According to HSE06 hybrid DFT, Nb2Ti2CN2 in Imm2, No. 44 (cell parameters taken from Nb2Mo2CN2) has a calculated band gap of 0.00 eV.

According to r2SCAN meta-GGA, Na3YSi2O7 in P63 has a magnetic moment of 0.00 μB per atom.

At the r2SCAN meta-GGA level, NdNi4Cd in F-43m, No. 216 shows a reflectance (450 nm) of 46 %, a reflectance (550 nm) of 59 %, a reflectance (633 nm) of 65 % and a reflectance (650 nm) of 65 %.

At the r2SCAN meta-GGA level, BaAl2Ge2O8 in P21/c, No. 14 shows a formation energy of -2.69 eV per atom.